DFT results

I6 Pu1 Sc2 [C2/m, monoclinic] | r2SCAN+rVV10 | unit-cell volume (Z = 2) 627.8 Å³
As1 P3 S2 Sc6 [C2/m, monoclinic] | DFT (r2SCAN) | unit cell volume (Z = 2) 449.8 Å³
PtCu2In [I-4m2] | DFT (r2SCAN) | unit cell volume 117.1 Å³ | number of atoms in the cell 8
ordered In0.25Al0.75Sb [P3m1, trigonal] | PET-OMat-S (machine-learned potential) | unit-cell volume 254.0 Å³ | number of atoms in the cell 8